Computed values

PET-OMat-S (machine-learned potential) run on SrAg2AlSe4 (strontium silver aluminum selenide) (I222) finished: bulk elastic modulus = 43 GPa